Task: estimate the PET-OMat-S (machine-learned potential) result for HfTiSn (I4mm, No. 107).
Answer: unit cell volume (Z = 2) 121.8 Å³

Task: estimate the DFT (PBEsol) result for MoO3 (P6_3, No. 173).
Answer: unit cell volume 97.01 Å³ and number of formula units Z 2

Q: What does DFT-LDA give for Ag2HgGeS3Te (Cm, No. 8)?
A: The unit cell volume (16 atoms) is 374.9 Å³.

Q: What does r2SCAN meta-GGA give for LiMgSbO4 (C2/m, No. 12)?
A: The unit cell volume is 309.4 Å³ and the number of formula units Z is 4.

Q: What does r2SCAN meta-GGA give for Nb6MnSn (Pm-3)?
A: The unit cell volume (8 atoms) is 143.6 Å³.

Q: What does WC give for CdHgSeTe (Pm, No. 6)?
A: The unit cell volume (8 atoms) is 253.6 Å³.

Task: estimate the r2SCAN meta-GGA result for Ag2BeSnTe4 (I-42m, No. 121).
Answer: unit cell volume 485.6 Å³ and number of formula units Z 2

Task: estimate the DFT (PBEsol) result for BaSrHf2O6 (Fm-3m, No. 225).
Answer: unit cell volume (40 atoms) 568.6 Å³

Task: estimate the r2SCAN meta-GGA result for Ho8CoGa3 (P6_3mc, No. 186).
Answer: unit cell volume 582.0 Å³ and number of formula units Z 2

Q: What does DFT (PBEsol) give for CdSnAs2 (Aem2, No. 39)?
A: The unit cell volume is 901.1 Å³ and the number of atoms in the cell is 32.

Task: estimate the MACE-MPA-0+D3(BJ) (machine-learned potential) result for Y3TaO7 (Cmcm, No. 63).
Answer: unit cell volume 586.1 Å³ and number of atoms in the cell 44

Q: What does r2SCAN meta-GGA give for Na4SiO4 (P-42_1c, No. 114)?
A: The unit cell volume (Z = 2) is 220.1 Å³.